{"formula": "monoclinic Ga3AlPN3", "sg": "Pm, No. 6", "xc": "DFT (PBEsol)", "cell volume (Z = 1) [Å³]": 104.4}
{"formula": "triclinic Na2Co(SeO4)2·2H2O", "sg": "P-1, No. 2", "xc": "r²SCAN+U", "unit cell volume [Å³]": 204.6, "number of formula units Z": 1, "volume per atom [Å³]": 10.77}